{"formula": "Ag4In4Se3S5", "sg": "P1", "xc": "HSE06", "unit-cell volume (16 atoms) [Å³]": 416.6}
{"formula": "AgCaCl4", "sg": "I4/mcm", "xc": "SevenNet-l3i5 (machine-learned potential)", "unit-cell volume (24 atoms) [Å³]": 601.4, "volume per atom [Å³]": 25.06}
{"formula": "Hf3O8Zr", "sg": "I-42m", "xc": "PET-OMat-S (machine-learned potential)", "unit-cell volume [Å³]": 271.8, "number of formula units Z": 2}
{"formula": "Cu26Na3", "sg": "P4/mmm", "xc": "r2SCAN", "unit-cell volume (29 atoms) [Å³]": 409.5, "volume per atom [Å³]": 14.12}